With HSE06+D3, we obtain for mercury arsenide (HgAs<sub>2</sub>) (P6<sub>3</sub>/mmc) a formation energy of 0.08 eV/atom.